DFT results

With r2SCAN, we obtain for BaV2SiO8 (#147) an isochoric heat capacity CV at T = 50 K of 37 J/(mol K), an isochoric heat capacity CV at T = 100 K of 88 J/(mol K), an isochoric heat capacity CV at T = 200 K of 164 J/(mol K), an isochoric heat capacity CV at T = 298 K of 209 J/(mol K), an isochoric heat capacity CV at T = 600 K of 266 J/(mol K) and an isochoric heat capacity CV at T = 1000 K of 287 J/(mol K). Calculations on Ag6CrF12 (#148) with r2SCAN yield an isochoric heat capacity CV at T = 50 K of 148 J/(mol K), an isochoric heat capacity CV at T = 100 K of 272 J/(mol K), an isochoric heat capacity CV at T = 200 K of 388 J/(mol K), an isochoric heat capacity CV at T = 298 K of 428 J/(mol K), an isochoric heat capacity CV at T = 600 K of 462 J/(mol K) and an isochoric heat capacity CV at T = 1000 K of 469 J/(mol K). With r2SCAN, we obtain for Ta2Pd5Pt5 (C2/m) an energy above hull (E_hull) of 0.0 meV/atom, a cohesion energy of 5.94 eV per atom, a N(EF) of 0.45 per eV per atom, a γ_band of 12.8 mJ/(mol K²), a mass per unit volume of 16.88 g/cm3 and a ΔHf (incl. SOC) of -0.525 eV per atom. Calculations on Pt2Ni5 (C2/m) with PBEsol+DMFT yield a γ of 74.13 mJ/(mol K²).